Calculated properties

AsSeF in #11 by HSE06+D3(BJ) -> computed smallest direct gap 2.275 eV, hole mass (harmonic mean over directions) 0.486 m_e, shear modulus (Hill average) 14.33 GPa, Young's modulus (Hill average) 35.00 GPa, Poisson's ratio (Hill average) 0.222
Na3Tl3VBr8 in #166 by r2SCAN + spin-orbit coupling -> orbital moments (spins along c, V) -0.010 μB, orbital moments (spins along a, V) -0.014 μB